Simulation summary

[r2SCAN meta-GGA] HfZrPd4Zn2 in P4/mmm: mean interband ε2 from 800 to 2500 nm = 34
[r2SCAN meta-GGA] La3IrIn3Si2 in P-62m: mean interband ε2 from 800 to 2500 nm = 17
[r2SCAN meta-GGA] tetragonal Mn2NbGa in P4/mmm: mean interband ε2 from 800 to 2500 nm = 27
[r2SCAN meta-GGA] orthorhombic Pd3Au2Ga in Cmmm: mean interband ε2 from 800 to 2500 nm = 39
[r2SCAN meta-GGA] tetragonal LaIr2GaSn in P4/nmm: mean interband ε2 from 800 to 2500 nm = 26
[r2SCAN meta-GGA] Sc2Ni5GaB2 in P4/mbm: mean interband ε2 from 800 to 2500 nm = 29
[r2SCAN meta-GGA] hexagonal Sc6MnIn2 in P-62m: mean interband ε2 from 800 to 2500 nm = 26
[r2SCAN meta-GGA] hexagonal Lu5Ge3 in P63/mcm: mean interband ε2 from 800 to 2500 nm = 18
[r2SCAN meta-GGA] tetragonal FeCo3Ir4 in I4/mmm: mean interband ε2 from 800 to 2500 nm = 73
[r2SCAN meta-GGA] trigonal MnRh3In2 in P-3m1: mean interband ε2 from 800 to 2500 nm = 26
[r2SCAN meta-GGA] orthorhombic erbium monosilicide (ErSi) in Pnma: mean interband ε2 from 800 to 2500 nm = 18
[r2SCAN meta-GGA] rhombohedral CaYMg2Au4 in R-3m: mean interband ε2 from 800 to 2500 nm = 33
[r2SCAN meta-GGA] D019 YAl3 in P63/mmc: mean interband ε2 from 800 to 2500 nm = 31
[r2SCAN meta-GGA] orthorhombic TiIr2Al3 in Pmc21: mean interband ε2 from 800 to 2500 nm = 27
[r2SCAN meta-GGA] orthorhombic TaRhB3 in Cmcm: mean interband ε2 from 800 to 2500 nm = 36
[r2SCAN meta-GGA] tetragonal Sc2NiAl8 in P4/mmm: mean interband ε2 from 800 to 2500 nm = 23
[r2SCAN meta-GGA] orthorhombic MgAu4 in Imma: mean interband ε2 from 800 to 2500 nm = 38
[r2SCAN meta-GGA] hexagonal V4SnGeC2 in P-6m2: mean interband ε2 from 800 to 2500 nm = 41
[r2SCAN meta-GGA] triclinic AgSb in P-1: mean interband ε2 from 800 to 2500 nm = 22
[r2SCAN meta-GGA] monoclinic Sr2AgGe2 in C2/m: mean interband ε2 from 800 to 2500 nm = 10
[r2SCAN meta-GGA] monoclinic Ba2MgGa3 in Cm: mean interband ε2 from 800 to 2500 nm = 21
[r2SCAN meta-GGA] SrPt6Au6 in Immm: mean interband ε2 from 800 to 2500 nm = 43
[r2SCAN meta-GGA] monoclinic CaMoB3 in P21/m: mean interband ε2 from 800 to 2500 nm = 31
[r2SCAN+rVV10] monoclinic Y6SiTe3S2 in C2/m: mean interband ε2 from 800 to 2500 nm = 11